DFT results

AuBiW2O8 in I-4, no. 82
functional: r2SCAN
unit-cell volume: 326.7 Å³
number of atoms in the cell: 24

CsRb2InBr4 in P2/m, no. 10
functional: SCAN+rVV10
volume of the unit cell (8 atoms): 325.3 Å³

ε-iron monosilicide in P2_13, no. 198
functional: LDA
volume of the conventional unit cell (8 atoms): 84.12 Å³
volume per atom: 10.51 Å³

Mo2SiO5 in P-1
functional: r2SCAN
unit cell volume: 169.3 Å³
number of atoms in the cell: 16
volume per atom: 10.58 Å³